r2SCAN+rVV10 gives MgCu₂SiTe₃Se in #8 a volume of the unit cell (16 atoms) of 413.9 Å³.
r2SCAN meta-GGA gives Ga₃PdY₃Si₂ in #189 a volume of the unit cell of 173.6 Å³ and a number of atoms in the cell of 9.
DFT (PBEsol) predicts that MoNbTi₂Si₄ in #25 has a volume of the unit cell (8 atoms) of 118.9 Å³ and a volume per atom of 14.86 Å³.
r2SCAN meta-GGA gives RhBa₂H₅ in #107 a volume of the unit cell (16 atoms) of 259.5 Å³ and a volume per atom of 16.22 Å³.